HfZrO4 (HZO) (P-4m2) / PET-OMAD-S (machine-learned potential) / cell volume V (6 atoms) 65.85 Å³ / volume per atom 10.97 Å³
K2PbO3 (Cmcm) / MACE-MPA-0 (machine-learned potential) / cell volume V (Z = 4) 473.1 Å³ / volume per atom 19.71 Å³